Simulation summary

Q: What does r2SCAN meta-GGA give for silver monochloride (R3m)?
A: The unit cell volume (hexagonal axes) is 480.8 Å³, the number of atoms in the cell is 18 and the volume per atom is 26.71 Å³.

Task: estimate the r2SCAN meta-GGA result for Y2Pt2Ga3 (C2/m).
Answer: unit cell volume (Z = 2) 265.2 Å³

Q: What does r2SCAN meta-GGA give for CaMgZn2Se4 (Pm)?
A: The unit cell volume is 209.2 Å³, the number of atoms in the cell is 8 and the volume per atom is 26.15 Å³.

Task: estimate the rVV10 result for Pb2SnI6 (P-3m1).
Answer: unit cell volume 379.9 Å³ and number of formula units Z 1

Task: estimate the r2SCAN+D3 result for LiBaAsSe3 (P-3).
Answer: unit cell volume 319.8 Å³ and number of atoms in the cell 12

Q: What does DFT (PBE) give for CdMnTe2 (C2/m)?
A: The unit cell volume (8 atoms) is 211.3 Å³.

Task: estimate the r2SCAN+rVV10 result for Sb2Po2S (R-3m).
Answer: unit cell volume (hexagonal axes) 466.5 Å³, number of formula units Z 3 and volume per atom 31.10 Å³

Task: estimate the SevenNet-l3i5+D3(BJ) (machine-learned potential) result for potassium hexachloroniobate(V) (F-43m).
Answer: unit cell volume (Z = 4) 954.9 Å³

Task: estimate the r2SCAN meta-GGA result for Rb4Cd2PbGe (Amm2).
Answer: unit cell volume (Z = 2) 644.6 Å³ and volume per atom 40.29 Å³

Task: estimate the SevenNet-l3i5 (machine-learned potential) result for MnCoPd3Ni3 (P-4m2).
Answer: unit cell volume 103.5 Å³, number of formula units Z 1 and volume per atom 12.94 Å³

Q: What does r2SCAN+D3(BJ)-ATM give for ZnGaAsS (R3m)?
A: The unit cell volume (hexagonal axes) is 252.4 Å³ and the number of formula units Z is 3.

Task: estimate the r2SCAN meta-GGA result for BaPdP (P6_3/mmc).
Answer: unit cell volume (6 atoms) 146.5 Å³ and volume per atom 24.41 Å³

Task: estimate the rVV10 result for Nb3ReSe8 (Cm).
Answer: unit cell volume 533.9 Å³ and number of atoms in the cell 24

Q: What does r2SCAN meta-GGA give for B20 PtAl (P2_13)?
A: The unit cell volume (Z = 4) is 116.2 Å³.

Task: estimate the rev-vdW-DF2 result for molybdenum sulfoselenide (P-3m1).
Answer: unit cell volume 231.7 Å³ and number of formula units Z 4

Task: estimate the r2SCAN+rVV10 result for PbBrCl (Pnma).
Answer: unit cell volume 325.4 Å³ and number of atoms in the cell 12

Task: estimate the PET-OMat-S (machine-learned potential) result for YRu2Cu3 (P6/mmm).
Answer: unit cell volume (Z = 1) 93.02 Å³

Task: estimate the DFT (PBE) result for Tm2Mn4NiB4 (C2/m).
Answer: unit cell volume 271.0 Å³, number of formula units Z 2 and volume per atom 12.32 Å³

Q: What does MACE-MPA-0 (machine-learned potential) give for AlTiCN (R3m)?
A: The unit cell volume (hexagonal axes, 12 atoms) is 114.6 Å³.

Q: What does r2SCAN meta-GGA give for Nb5Au (P4/mmm)?
A: The unit cell volume (6 atoms) is 107.6 Å³.

Q: What does DFT (PBE) give for ZrTi3Si4 (Cmc2_1)?
A: The unit cell volume is 502.5 Å³, the number of atoms in the cell is 32 and the volume per atom is 15.70 Å³.

Q: What does HISS give for Ag6In (C2/m)?
A: The unit cell volume is 255.3 Å³ and the number of atoms in the cell is 14.

Q: What does r2SCAN meta-GGA give for Ba2SrGe2 (R3)?
A: The unit cell volume (hexagonal axes, 45 atoms) is 1719 Å³.

Q: What does r2SCAN meta-GGA give for Rb2TeCl6 (I4/m)?
A: The unit cell volume is 545.2 Å³ and the number of formula units Z is 2.

Task: estimate the r2SCAN+rVV10 result for ZnCO3·5H2O (P-1).
Answer: unit cell volume 308.4 Å³ and number of atoms in the cell 40

Task: estimate the MACE-MPA-0 (machine-learned potential) result for SnSi7 (R3).
Answer: unit cell volume (hexagonal axes) 477.6 Å³ and number of formula units Z 3

Task: estimate the HSE06 hybrid DFT result for K2Na3H5 (C2/m).
Answer: unit cell volume 349.2 Å³ and number of formula units Z 2

Q: What does r2SCAN+rVV10 give for NaSn2SbCl8 (P2/m)?
A: The unit cell volume is 344.9 Å³ and the number of atoms in the cell is 12.

Q: What does SevenNet-0 (machine-learned potential) give for AgRu7 (P4/mmm)?
A: The unit cell volume (Z = 1) is 116.2 Å³ and the volume per atom is 14.53 Å³.

Q: What does DFT-LDA give for K2GeBr6 (I4/m)?
A: The unit cell volume is 496.2 Å³ and the number of formula units Z is 2.

Q: What does DFT (PBEsol) give for Mg3Cu6Al2Ga (C2/m)?
A: The unit cell volume is 330.4 Å³ and the number of formula units Z is 2.

Q: What does MS-B86bl give for MgSnSe2 (R-3m)?
A: The unit cell volume (hexagonal axes, 12 atoms) is 293.6 Å³ and the volume per atom is 24.46 Å³.